Computed values

Q: What does r2SCAN+rVV10 give for ZnGe4(AsO4)6 (space group R-3)?
A: The energy of the next band above the CBM at the same k-point, relative to the CBM is 2.03 eV, the minimum splitting between the top two valence bands near the VBM is 0.00 eV, the lowest hole effective mass in any crystal direction is 14.00 m₀, the hole effective mass in the heaviest direction is 18.55 m₀, the energy separation between the VBM and the opposite-spin valence band edge is 0.00 eV and the vertical energy spacing from the valence band edge to the next band below is 0.00 eV.

Q: What does r²SCAN give for CdSb$_2$O$_6$ (space group No. 162)?
A: The energy of the next band above the CBM at the same k-point, relative to the CBM is 4.15 eV, the minimum splitting between the top two valence bands near the VBM is 0.05 eV, the lowest hole effective mass in any crystal direction is 1.85 m₀, the hole effective mass in the heaviest direction is 13.57 m₀, the energy separation between the VBM and the opposite-spin valence band edge is 0.00 eV and the vertical energy spacing from the valence band edge to the next band below is 0.32 eV.